HSE06 run on SrCaSn (space group Pnma) finished: cell volume V = 423.1 Å³, number of formula units Z = 4
LDA run on NiCo3Nb2Si4 (space group P-4m2, No. 115) finished: cell volume V = 122.4 Å³, number of atoms in the cell = 10
PBEsol run on CuMgCa (space group I4mm, No. 107) finished: cell volume V = 130.1 Å³, number of formula units Z = 2
PBEsol run on PdAg3Au3In5 (space group P3m1) finished: volume of the conventional unit cell = 253.3 Å³, number of atoms in the cell = 12